Calculated properties

Cs4TlAg3F12 in Im-3m, No. 229 by DFT-r2SCAN -> magnetic moment 0.00 μB per formula unit
KZnAs in P-6m2 by DFT-r2SCAN -> magnetic moment 0.00 μB/formula unit
ScBr2Cl in C2/m, No. 12 by r2SCAN+rVV10 -> total spin moment per formula unit 0.00 μB
NaN5 (sodium pentazolate) in Pmn21, No. 31 by DFT-HSE06 -> total magnetic moment 0.00 μB/formula unit